DFT results

1. B₄C (010)/LaCuOSe (101): r²SCAN+rVV10 shortest interatomic distance across the interface 1.41 Å